Simulation summary

We ran PBEsol on tetragonal PbCa3Se4 (No. 139) and found that its energy relative to the P4/mmm order is 0.363 meV/atom and its hole mass (harmonic mean over directions) is 0.166 m_e.